Pt5AgSi (P4/mmm), (101) surface, ending in half a plane of Pt over Pt and Pt by DFT-r2SCAN => tensile surface stress averaged over directions 1.3 N/m
Si7C (P-43m) by DFT-r2SCAN => colour CIELAB (L*) 66, colour CIELAB (a*) 0.00, colour CIELAB (b*) -5, colour CIELAB (C*) 5
Fe$_2$MnF$_8$ (I$\bar{4}$2m, tetragonal) by r2SCAN+U => largest spin moment within a sphere 4.18 μB
IrHfGe (Pnma, orthorhombic) by DFT-r2SCAN => field gradient Vzz (Hf) -9.82 ×10²¹ V/m², quadrupole coupling size (Hf) 801 MHz, highest NQR line (Hf) 169 MHz, field gradient Vzz (Ge) 0.54 ×10²¹ V/m²
LaCeH2Se2 (P-6m2) by DFT-HSE06 => calculated least direct gap 2.68 eV
Ga$_2$MgBa$_2$P$_4$ (C2/m, monoclinic), Fe replacing Mg by r2SCAN with HSE06 band edges => unpaired electrons (charge +3) 3, unpaired electrons (charge +2) 4, unpaired electrons (charge 0) 4
PbNaB$_5$O$_9$ (P2$_1$/c, monoclinic), Na monovacancy, in the growth limit that most favours this defect by r2SCAN with HSE06 band edges (remark: further charges may be stable) => formation energy with Fermi level at valence band top (charge 0) 1.58 eV, formation energy with Fermi level at valence band top (charge -1) 3.20 eV
CsCl-type ammonium chloride (P$\bar{4}$3m, cubic) by BEEF-vdW => bulk modulus 19 GPa [observed: NH4Cl (solid, Pm-3m): bulk modulus 17.8 GPa (293 K, cubic, from single-crystal elastic constants)]
Al$_5$Pt$_3$Er (Pnma, orthorhombic) by DFT-r2SCAN => states at Fermi level with spin-orbit coupling 0.30 per eV per atom
Bi$_4$Sc$_2$Ba$_3$ (C2/m, monoclinic), ε$_{biax}$ = +1.5% in the (100) plane by r2SCANh => calculated band gap 1.01 eV
Ga$_2$Ag$_2$SSe$_3$ (C2, monoclinic) by DFT-HSE06 => calculated band gap 1.59 eV
Pb4Zr2Ta2O13 (P1) by DFT-r2SCAN => distance to the next valence band 0.01 eV
BaMg2Hf2O7 (I4/mmm) by DFT-r2SCAN => electron density of states mass 0.97 m_e, effective density of conduction states at 300 K 2.4e+19 per cm³, distance to the next conduction band 0.01 eV, hole mass 1.9 m_e, hole density of states mass 4.2 m_e, effective density of valence states at 300 K 2.2e+20 per cm³
Ni$_3$LaSi (P4mm, tetragonal) by DFT-r2SCAN => magnetisation 0.081 T, spin polarisation at Fermi level -8 %
Y2Ni2Se (R-3m) by DFT-r2SCAN => shear modulus 36.3 GPa, Young's modulus 96.3 GPa, Poisson ratio 0.33, density 6.13 g/cm³, hydrostatic bulk modulus 91.6 GPa, universal anisotropy index 0.37
cadmium iron oxide spinel ferrite(311), terminated by a half-occupied layer of Fe, with 2 O beneath, from the bulk band edges by DFT-HSE06 => surface ionization energy 6.35 eV
Hg27PS26 (F-43m) by HSEsol => net magnetic moment 0.00 μB per atom
Rb2Cr2O7 (C2/c) by DFT-r2SCAN => percent change of axes for 1 percent of volume (a) 0.35, percent change of axes for 1 percent of volume (b) 0.40, percent change of axes for 1 percent of volume (c) 0.24
YLaSb$_2$ (R$\bar{3}$m, rhombohedral) by r2SCAN+rVV10 => shear modulus 36.3 GPa, Young's modulus 90.8 GPa, Poisson ratio 0.25, density 6.09 g/cm³, hydrostatic bulk modulus 61.2 GPa, universal anisotropy index 1.3
Mo$_2$HfN (Cmmm, orthorhombic) by DFT (LDA) => density of states within about 0.2 eV of the Fermi level 0.777 states/eV per atom, mean Fermi velocity 3.615 10⁵ m/s
PdPtZr$_3$Hf$_3$ (R3, rhombohedral) by DFT-r2SCAN => lattice constant a 7.676 Å, lattice constant c 9.391 Å, density 11.54 g/cm³, mean distance to the nearest neighbour 2.770 Å
C$_{16}$H$_{18}$Cl$_2$N$_2$O$_{10}$Pd (P$\bar{1}$, triclinic) by r2SCAN + spin-orbit coupling => valence spin splitting 0.00 meV, valence spin splitting coefficient α 0.00 eV Å, conduction spin splitting 0.00 meV, conduction spin splitting coefficient α 0.00 eV Å
La2Rh7P4 (Pmn21) by DFT-r2SCAN => mean Bader charge (La) 1.61 e, mean Bader charge (Rh) -0.28 e, mean Bader charge (P) -0.32 e
Mg5Se2Te3 (I-4m2), +0.8% uniaxial strain along [001] by DFT-PBEsol (remark: without LO-TO splitting) => highest zone-center phonon frequency 298 cm⁻¹
Sn$_2$In$_8$Mg (C2/m, monoclinic) by DFT-r2SCAN => absorption of a small sphere in water (400 to 700 nm) 8.2 μm²/μm³, absorption of a small sphere in water (700 to 1350 nm) 2.2 μm²/μm³
Cs$_8$H$_5$F$_3$ (R$\bar{3}$m, rhombohedral) by r2SCAN+rVV10 => calculated least direct gap 2.87 eV
ZrMgSc$_2$(100) (P4/mmm, tetragonal), terminated by a half-occupied layer of MgZr, with 2 Sc beneath by DFT-r2SCAN => work function 3.40 eV
ZnMg$_3$CsAs$_3$ (Pmm2, orthorhombic) by r2SCAN+rVV10 => electron density of states mass 0.36 m_e, effective density of conduction states at 300 K 5.5e+18 per cm³, distance to the next conduction band 0.09 eV, hole mass 1.4 m_e, hole density of states mass 2.9 m_e, effective density of valence states at 300 K 1.3e+20 per cm³
In$_2$Y$_6$N (Fm$\bar{3}$m, cubic) by MACE-MPA-0 (machine-learned potential) => bulk modulus 61 GPa
Ti4Cr2InGe (P-4m2), (112) surface by DFT-r2SCAN => work function 4.19 eV
NpSr$_2$Rb$_3$S$_6$ (C2/m, monoclinic) by r2SCAN+rVV10 => hole mass (along b) 3.6 m_e, hole mass (at 2° from a) 10 m_e
CrInF$_6$ (C2/m, monoclinic) by r2SCAN+U+rVV10 => elastic constant (C11) 196 GPa, elastic constant (C12) 5.9 GPa, elastic constant (C13) 116 GPa, elastic constant (C22) 51.7 GPa, elastic constant (C23) 9.9 GPa, elastic constant (C33) 169 GPa